First-principles data

Q: What does DFT (r2SCAN) give for KPdCmO3 in C2/m?
A: The net magnetic moment is 0.00 μB per formula unit.